| crystal | symmetry | system | functional | remark | result |
|---|---|---|---|---|---|
| pseudobrookite-type magnesium dititanate | - | V_O, crystallographic site 8f, atomic coordinates (0, 0.05, 0.11) | hybrid DFT (HSE06) | further charges may be stable | (2+/+) CTL above the VBM 3.76 eV; (2+/+) CTL below the CBM 0.73 eV; (+/0) CTL above the VBM 4.29 eV; (+/0) CTL below the CBM 0.20 eV |
| cesium sodium zinc phosphide (CsNaZn2P2) | P4mm, no. 99 | - | hybrid DFT (HSE06) | - | density ρ 3.898 g cm⁻³; average nearest-neighbor distance ⟨dNN⟩ 2.742 Å; cell length a 4.129 Å; c lattice constant 8.710 Å; average nearest-neighbor distance at the 4-coordinate Zn site 2.517 Å |
| orthorhombic scandium tungstate | - | F_O, 8d site (0.17, 0.36, 0.2) | r2SCAN with HSE06 band edges | - | (+/0) CTL above the VBM 4.24 eV; (+/0) CTL below the CBM 1.51 eV; (0/-) CTL above the VBM 5.31 eV |
| copper(III) fluoride (CuF3) | R-3c, no. 167 | at T = 600 K | DFT (r2SCAN) | - | κph ∥ a 5.8 W/mK; b-axis lattice thermal conductivity 5.8 W/mK; κL,c 9.4 W/mK |
| Y6AsTe5 | C2/m, no. 12 | - | r2SCAN+rVV10 | - | orbital-resolved DOS at EF for Y 4d (eV⁻¹ per Y atom) 0.81; orbital-resolved DOS at EF for As 4s (eV⁻¹ per As atom) 0.003; orbital-resolved DOS at EF for As 4p (eV⁻¹ per As atom) 0.033; orbital-resolved DOS at EF for Te 5s (eV⁻¹ per Te atom) 0.005; orbital-resolved DOS at EF for Te 5p (eV⁻¹ per Te atom) 0.066 |
| strontium lutetium oxide (Sr3Lu4O9) | R3, no. 146 | - | r2SCAN shifted to the HSE06 gap | - | ordinary refractive index at 589 nm 1.91; RI at 589 nm (along c) 1.93 |
| rubidium lithium silver bromide (RbLi2AgBr4) | I-42m, no. 121 | - | r2SCAN+rVV10 shifted to the HSE06 gap | - | ordinary refractive index at 589 nm 1.80; RI at 589 nm (along c) 1.78 |
| magnesium zinc sulfide (MgZnS2) | Pmn2_1, no. 31 | at T = 600 K | DFT (r2SCAN) | - | 100 × F_cubic/F_harmonic at classical thermal displacements 29; Γ_4ph as a percentage of Γ_total for heat-carrying phonons 18; coherence contribution to lattice thermal conductivity in percent 3 |
| cobalt vanadium sulfide (Co2VS3) | P2_1/m, no. 11 | - | DFT (r2SCAN) | - | mean-field estimate of the ordering temperature 1390 K; magnon band width 729 meV |
| K5AuI4 | C2/m | - | DFT (r2SCAN) | - | static dielectric constant 5.3 |
| MgSiAsP | I2_12_12_1, no. 24 | - | HSE06+SOC | - | number density of carriers of each sign without doping at 900 K 3.8e+14 cm^-3 |
| potassium iron ruthenium sulfide (K2FeRuS6) | R3m, no. 160 | - | DFT-PBEsol | - | B0 33 GPa |
| platinum zinc germanide (Pt5ZnGe) | P4/mmm, no. 123 | - | DFT (r2SCAN) | - | shear modulus 73.8 GPa; elastic modulus (E) 199 GPa; Poisson's ratio 0.35; density ρ 16.9 g cm⁻³; hydrostatic bulk modulus 214 GPa; universal anisotropy index A^U 0.47 |
| Na(100) deposited on TiSe2(0001) | - | - | r2SCAN+rVV10 | - | work of interfacial separation 1.22 J/m2; minimum distance across the interface d_min 2.77 Å; contact potential difference (CPD) -2.78 eV |
| 2H-WS2 | P63/mmc | Ni on W's site, in the growth that favours it most | r2SCAN+rVV10 with HSE06 band edges | - | E_form at the VBM (q = +2) 3.57 eV; E_form at the VBM (q = +1) 3.12 eV; E_form at the VBM (q = 0) 3.08 eV; E_form at the VBM (q = -1) 3.78 eV; E_form at the VBM (q = -2) 5.08 eV; E_form at the VBM (q = -3) 6.96 eV |
| InGa3PAs3 | R3m, no. 160 | - | DFT (r2SCAN) | - | frequency of the lowest Γ-point optical mode (negative values denote imaginary frequencies) 44.08 cm^-1 |
| NiMoCl6 | R-3 | u: 6.5, double counting: following, kelvin: 600 | PBEsol+DMFT at 600 K with U = 6.5 eV, paramagnetic | - | DMFT spectral gap in the paramagnetic state 0.0 eV; largest PM-state long-lived site magnetic moment along one axis calculated with DMFT 1.90 μB; highest DMFT-calculated instantaneous local moment along the quantization axis 2.37 μB |
| KMgBi | P4/nmm | - | r2SCAN+rVV10 | - | average on-site harmonic force constant for potassium 26 N/m; average on-site harmonic force constant for magnesium 60 N/m; average on-site harmonic force constant for bismuth 72 N/m |
| strontium palladium tin phosphide (SrPd7Sn2P2) | C2/m, no. 12 | - | DFT (r2SCAN) | - | DOS(EF) (with SOC) 0.40 per eV per atom |
| CuAu-I ordered InGaAs2 | - | (V_As + Si_Ga) complex, ordered alloy | hybrid DFT (HSE06) | - | (2+/+) CTL above the VBM 0.09 eV; (2+/+) CTL below the CBM 0.53 eV; (+/0) CTL above the VBM 0.36 eV; (+/0) CTL below the CBM 0.27 eV |
| silver iridium fluoride (Ag6IrF12) | R-3, no. 148 | - | DFT (r2SCAN) | the magnetic order is undecided | largest atomic magnetic moment 0.50 μB; volume magnetization μ0M 0.12 T; magnitude of the spin polarisation of the Fermi-level density of states 100 % |
| In2AlBSb4 | P1, no. 1 | neutral V_In (site 1 of 2), 32-atom cell, μi = μi(pure element) | N12 | doubtful: it includes the strain energy of another functional's geometry | defect formation enthalpy ΔHf 1.17 eV |
| MgSe | R3m | - | r2SCAN+rVV10 | - | average volume of magnesium atoms by Bader partitioning 6.8 Å³; average volume of selenium atoms by Bader partitioning 45.3 Å³ |
| Sn2O(SO4) | P-421c | - | DFT (r2SCAN) | - | cv at 298 K 0.413 kJ/(kg K) |